Calculations on cesium trichlorochromate(II) (C2/c) with r²SCAN+U+rVV10 yield a bulk modulus B0 of 19 GPa. Calculations on NaFeO2 (Pna21) with r²SCAN+U yield a bulk modulus B0 of 77 GPa. With r2SCAN, we obtain for HfTa3C2 (P-3m1) a bulk modulus B0 of 233 GPa. With r2SCAN, we obtain for NaMgVO4 (Cmcm) a bulk modulus B0 of 96 GPa.